Sb3O4I (space group P4/mmm, #123)
functional: OFR2
unit-cell volume: 138.7 Å³
number of formula units Z: 1

AlB4P4Sb (space group Imm2, #44)
functional: r²SCAN
cell volume V (20 atoms): 289.5 Å³
volume per atom: 14.48 Å³

Pd2VO6 (space group P42/mnm, #136)
functional: r²SCAN
unit cell volume: 186.1 Å³
number of atoms in the cell: 18

Hf6Co23 (space group Fm-3m, #225)
functional: r²SCAN
volume of the unit cell: 1487 Å³
number of formula units Z: 4

Sr12PbBi5PtSc5O36 (space group P1, #1)
functional: r2SCANh
conventional cell volume (Z = 1): 817.8 Å³
volume per atom: 13.63 Å³

Na2TcFCl5 (space group I4mm, #107)
functional: GGA-PBEsol
unit cell volume (Z = 2): 390.0 Å³

Ca2Pt2Si (space group C2/c, #15)
functional: GGA-PBEsol
unit-cell volume (Z = 4): 404.8 Å³

PdIn (space group R-3m)
functional: PET-OMAD-S (machine-learned potential)
unit cell volume (hexagonal axes, Z = 3): 102.8 Å³
volume per atom: 17.13 Å³

cubic europium difluoride
functional: SevenNet-l3i5 (machine-learned potential)
unit cell volume: 203.1 Å³
number of formula units Z: 4

InGaAlSb3 (space group Imm2)
functional: GGA-PBE
volume of the conventional unit cell (12 atoms): 389.3 Å³
volume per atom: 32.44 Å³

Cu3Co6Se8 (space group R-3m, #166)
functional: r²SCAN
volume of the conventional unit cell (hexagonal axes, Z = 3): 980.2 Å³

MgFe4Ge2 (space group P42/mnm)
functional: GGA-PBE
volume of the conventional unit cell (14 atoms): 193.1 Å³

Cs2LiRhCl6 (space group P-3m1, #164)
functional: GGA-PBEsol
cell volume V: 263.7 Å³
number of atoms in the cell: 10

Sr5Au2O8 (space group I4/mmm, #139)
functional: r2SCAN+rVV10
unit cell volume: 444.9 Å³
number of formula units Z: 2
volume per atom: 14.83 Å³

Re3SnGe2 (space group P6/mmm, #191)
functional: GGA-PBEsol
volume of the conventional unit cell (6 atoms): 107.5 Å³

RbAgS (space group P63/mmc)
functional: GGA-PBEsol
unit-cell volume (6 atoms): 156.7 Å³
volume per atom: 26.12 Å³

Fr2HgCl2F2 (space group I4/mmm, #139)
functional: r2SCAN+rVV10
unit cell volume: 392.3 Å³
number of formula units Z: 2

IrNiSi (space group P42/mmc, #131)
functional: DFT-LDA
cell volume V (6 atoms): 79.71 Å³

CaHf3Se6Cl2 (space group R-3m, #166)
functional: r2SCAN+rVV10
conventional cell volume (hexagonal axes, Z = 3): 928.8 Å³

NaLiBe2As2 (space group P-3m1, #164)
functional: AM05
unit-cell volume (6 atoms): 100.9 Å³
volume per atom: 16.81 Å³

rubidium calcium trichloride (RbCaCl3) (space group Pnma, #62)
functional: GGA-PBE
unit cell volume: 620.6 Å³
number of atoms in the cell: 20
volume per atom: 31.03 Å³

V4HfSiN2 (space group P-6m2, #187)
functional: DFT-LDA
volume of the unit cell: 93.64 Å³
number of formula units Z: 1

Ag6ZnSi (space group Pmm2, #25)
functional: GGA-PBE
conventional cell volume: 136.8 Å³
number of atoms in the cell: 8

Si37C35 (space group P3m1)
functional: r²SCAN
cell volume (72 atoms): 760.3 Å³